Simulation summary

Compound & Symmetry & Method & Result \\
\hline
Br6PuRb2 & Fm-3m & r2SCAN+rVV10 shifted to the HSE06 gap & long-wavelength refractive index 1.85; electronic part of the relative permittivity (ε_el) 3.44; refractive index at a wavelength of 589 nm 1.93; photon energy hν at the 1 per micron onset of direct absorption 2.65 eV; calculated E_onset − E_g 0.33 eV; photon energy hν at the 10 per micron onset of direct absorption 3.60 eV \\
KLiWO4 & Cc & r2SCAN shifted to the HSE06 gap & long-wavelength refractive index 1.69; electronic part of the relative permittivity (ε_el) 2.85; refractive index at a wavelength of 589 nm 1.71; static electronic birefringence 0.004; birefringence at 589 nm 0.004; Abbe coefficient 41 \\
Cs2O6PdPt3 & R-3m & r2SCAN shifted to the HSE06 gap with spin–orbit coupling & long-wavelength refractive index 2.60; electronic part of the relative permittivity (ε_el) 6.75; refractive index at a wavelength of 589 nm 2.27; static electronic birefringence 0.746; birefringence at 589 nm 0.263; photon energy hν at the 1 per micron onset of direct absorption 1.36 eV \\
F8Na2Pu & I4/mmm & r2SCAN shifted to the HSE06 gap & long-wavelength refractive index 1.68; electronic part of the relative permittivity (ε_el) 2.83; refractive index at a wavelength of 589 nm 1.75; static electronic birefringence 0.059; birefringence at 589 nm 0.080; photon energy hν at the 1 per micron onset of direct absorption 2.75 eV \\
Bi2IS4Sb & C2/m & r2SCAN+rVV10 shifted to the HSE06 gap & long-wavelength refractive index 3.67; electronic part of the relative permittivity (ε_el) 13.5; refractive index at a wavelength of 589 nm 4.59; static electronic birefringence 0.475; birefringence at 589 nm 0.818; photon energy hν at the 1 per micron onset of direct absorption 1.23 eV \\
Sr3WO6 (tristrontium tungstate) & C2/m & r2SCAN shifted to the HSE06 gap & long-wavelength refractive index 1.98; electronic part of the relative permittivity (ε_el) 3.94; refractive index at a wavelength of 589 nm 2.03; static electronic birefringence 0.026; birefringence at 589 nm 0.031; Abbe coefficient 28 \\
NaZnMoO4(OH) & Pnma & r2SCAN shifted to the HSE06 gap & long-wavelength refractive index 1.88; electronic part of the relative permittivity (ε_el) 3.52; refractive index at a wavelength of 589 nm 1.92; static electronic birefringence 0.036; birefringence at 589 nm 0.040; Abbe coefficient 32 \\
Zn2AsAt & I-42d & r2SCAN+rVV10 shifted to the HSE06 gap & long-wavelength refractive index 2.77; electronic part of the relative permittivity (ε_el) 7.67; refractive index at a wavelength of 589 nm 3.11; static electronic birefringence 0.032; birefringence at 589 nm 0.021; photon energy hν at the 1 per micron onset of direct absorption 1.67 eV \\
AsLi2NaS4 & I-42m & r2SCAN shifted to the HSE06 gap & long-wavelength refractive index 2.11; electronic part of the relative permittivity (ε_el) 4.45; refractive index at a wavelength of 589 nm 2.20; static electronic birefringence 0.042; birefringence at 589 nm 0.049; Abbe coefficient 17 \\
CsMoNaS4 & P2_1/m & r2SCAN+rVV10 shifted to the HSE06 gap & long-wavelength refractive index 2.36; electronic part of the relative permittivity (ε_el) 5.55; refractive index at a wavelength of 589 nm 2.69; static electronic birefringence 0.037; birefringence at 589 nm 0.128; photon energy hν at the 1 per micron onset of direct absorption 2.50 eV \\
Ca6TeSe5 & C2/m & r2SCAN+rVV10 shifted to the HSE06 gap & long-wavelength refractive index 2.28; electronic part of the relative permittivity (ε_el) 5.22; refractive index at a wavelength of 589 nm 2.40; static electronic birefringence 0.000; birefringence at 589 nm 0.001; Abbe coefficient 14 \\
Ge4MnO12Y2 & Cmme & r2SCAN+U shifted to the HSE06 gap & long-wavelength refractive index 1.81; electronic part of the relative permittivity (ε_el) 3.26; refractive index at a wavelength of 589 nm 1.83; static electronic birefringence 0.023; birefringence at 589 nm 0.024; Abbe coefficient 44 \\
Cs6H4S & Cmcm & r2SCAN+rVV10 shifted to the HSE06 gap & long-wavelength refractive index 1.79; electronic part of the relative permittivity (ε_el) 3.22; refractive index at a wavelength of 589 nm 1.87; static electronic birefringence 0.006; birefringence at 589 nm 0.011; Abbe coefficient 13 \\
Cs2CuI8 & P-1 & r2SCAN+rVV10 shifted to the HSE06 gap & long-wavelength refractive index 2.75; electronic part of the relative permittivity (ε_el) 7.56; static electronic birefringence 1.693; birefringence at 589 nm 3.332; photon energy hν at the 1 per micron onset of direct absorption 1.27 eV \\
Br6I2PdRb & P1 & r2SCAN+rVV10 shifted to the HSE06 gap & long-wavelength refractive index 2.65; electronic part of the relative permittivity (ε_el) 7.01; refractive index at a wavelength of 589 nm 2.26; static electronic birefringence 1.046; birefringence at 589 nm 0.895; photon energy hν at the 1 per micron onset of direct absorption 1.27 eV \\
LaNOSr & Pbcm & r2SCAN shifted to the HSE06 gap & long-wavelength refractive index 2.17; electronic part of the relative permittivity (ε_el) 4.71; refractive index at a wavelength of 589 nm 2.33; static electronic birefringence 0.086; birefringence at 589 nm 0.137; photon energy hν at the 1 per micron onset of direct absorption 2.41 eV \\
Ag2F6GaK & P2_1/c & r2SCAN shifted to the HSE06 gap & long-wavelength refractive index 1.54; electronic part of the relative permittivity (ε_el) 2.39; refractive index at a wavelength of 589 nm 1.56; static electronic birefringence 0.006; birefringence at 589 nm 0.007; Abbe coefficient 62 \\
Pu3Rb4S8Sc & R-3m & r2SCAN+rVV10 shifted to the HSE06 gap & long-wavelength refractive index 2.25; electronic part of the relative permittivity (ε_el) 5.04; refractive index at a wavelength of 589 nm 2.58; static electronic birefringence 0.246; birefringence at 589 nm 0.554; photon energy hν at the 1 per micron onset of direct absorption 2.15 eV \\
As2F14H2Hg & P-1 & r2SCAN+rVV10 shifted to the HSE06 gap & long-wavelength refractive index 1.46; electronic part of the relative permittivity (ε_el) 2.12; refractive index at a wavelength of 589 nm 1.46; static electronic birefringence 0.024; birefringence at 589 nm 0.025; Abbe coefficient 74 \\
Pd(SO4)2 & C2/m & r2SCAN+rVV10 shifted to the HSE06 gap & long-wavelength refractive index 2.13; electronic part of the relative permittivity (ε_el) 4.52; refractive index at a wavelength of 589 nm 2.31; static electronic birefringence 0.643; birefringence at 589 nm 0.909; Abbe coefficient 6.8 \\
Cl5PuRb & C2/c & r2SCAN+rVV10 shifted to the HSE06 gap & long-wavelength refractive index 1.80; electronic part of the relative permittivity (ε_el) 3.25; refractive index at a wavelength of 589 nm 1.86; static electronic birefringence 0.093; birefringence at 589 nm 0.097; photon energy hν at the 1 per micron onset of direct absorption 2.65 eV \\
F2O4Pb2Se & C2/c & r2SCAN shifted to the HSE06 gap & long-wavelength refractive index 1.93; electronic part of the relative permittivity (ε_el) 3.74; refractive index at a wavelength of 589 nm 1.97; static electronic birefringence 0.037; birefringence at 589 nm 0.040; Abbe coefficient 33 \\
C5H9N3 & P2_1/c & r2SCAN+rVV10 shifted to the HSE06 gap & long-wavelength refractive index 1.70; electronic part of the relative permittivity (ε_el) 2.90; refractive index at a wavelength of 589 nm 1.72; static electronic birefringence 0.160; birefringence at 589 nm 0.171; Abbe coefficient 49 \\
Sr2P2TeO9 & P-1 & r2SCAN shifted to the HSE06 gap & long-wavelength refractive index 1.76; electronic part of the relative permittivity (ε_el) 3.09; refractive index at a wavelength of 589 nm 1.78; static electronic birefringence 0.081; birefringence at 589 nm 0.091; Abbe coefficient 46 \\
GdRbSe4Si & P2_1 & r2SCAN+rVV10 shifted to the HSE06 gap & long-wavelength refractive index 2.29; electronic part of the relative permittivity (ε_el) 5.23; refractive index at a wavelength of 589 nm 2.40; static electronic birefringence 0.105; birefringence at 589 nm 0.137; Abbe coefficient 14 \\
BiO6RhSr3 & R-3c & r2SCAN shifted to the HSE06 gap & long-wavelength refractive index 2.26; electronic part of the relative permittivity (ε_el) 5.13; refractive index at a wavelength of 589 nm 2.38; static electronic birefringence 0.220; birefringence at 589 nm 0.263; Abbe coefficient 13 \\
IPdPr & P-3m1 & r2SCAN+rVV10 shifted to the HSE06 gap & long-wavelength refractive index 3.93; electronic part of the relative permittivity (ε_el) 15.4; refractive index at a wavelength of 589 nm 2.55; static electronic birefringence 1.082; birefringence at 589 nm 0.084; photon energy hν at the 1 per micron onset of direct absorption 0.88 eV \\
Ge2KO6Y & C2/c & r2SCAN shifted to the HSE06 gap & long-wavelength refractive index 1.72; electronic part of the relative permittivity (ε_el) 2.96; refractive index at a wavelength of 589 nm 1.74; static electronic birefringence 0.036; birefringence at 589 nm 0.038; Abbe coefficient 52 \\
CaCo2CuF8 & Cmmm & r2SCAN+U shifted to the HSE06 gap & long-wavelength refractive index 1.51; electronic part of the relative permittivity (ε_el) 2.27; refractive index at a wavelength of 589 nm 1.52; static electronic birefringence 0.066; birefringence at 589 nm 0.077; Abbe coefficient 44 \\
RbNiScCl6 & P312 & r2SCAN+U+rVV10 shifted to the HSE06 gap & long-wavelength refractive index 1.72; electronic part of the relative permittivity (ε_el) 2.95; refractive index at a wavelength of 589 nm 1.75; static electronic birefringence 0.024; birefringence at 589 nm 0.028; Abbe coefficient 32 \\
C8H8Br2O6 & P2_1/c & r2SCAN+rVV10 shifted to the HSE06 gap & long-wavelength refractive index 1.80; electronic part of the relative permittivity (ε_el) 3.24; refractive index at a wavelength of 589 nm 1.85; static electronic birefringence 0.343; birefringence at 589 nm 0.394; Abbe coefficient 18 \\
CsZnPuSe3 & Cmcm & r2SCAN+rVV10 shifted to the HSE06 gap & long-wavelength refractive index 2.23; electronic part of the relative permittivity (ε_el) 4.98; refractive index at a wavelength of 589 nm 2.36; static electronic birefringence 0.171; birefringence at 589 nm 0.273; photon energy hν at the 1 per micron onset of direct absorption 2.65 eV \\